Simulation summary

SnWO4 (space group No. 15) | DFT-HSE06 | calculated least direct gap 3.24 eV [measured: SnWO4 (β, P213): band gap 2.7 eV (approximate)]
KLaO2 (space group No. 166) | DFT-PBEsol | lowest optical phonon at the zone centre (negative if imaginary) 88.58 cm⁻¹ | mean lattice thermal conductivity at 300 K 4.851 W/(m K) | lattice thermal conductivity across the c axis at 300 K 6.069 W/(m K) | lattice thermal conductivity along the c axis at 300 K 2.415 W/(m K) | mean lattice thermal conductivity at 300 K with a single isotope of each element 4.868 W/(m K)
MgCoH3 (space group No. 221), double counting: following, kelvin: 1200 | PBEsol+DMFT at 1200 K, paramagnetic | paramagnet's gap by DMFT 0.0 eV | mass enhancement by DMFT 1.4 | electronic heat capacity coefficient γ by DMFT, per formula unit 3.0 mJ/(mol K²) | paramagnet's largest lasting local moment along one axis by DMFT 0.3 μB | largest instantaneous local moment along one axis by DMFT 1.21 μB
TmCuIn (space group No. 189) | DFT-r2SCAN (remark: 4f moments left out) | net moment 0.00 μB per atom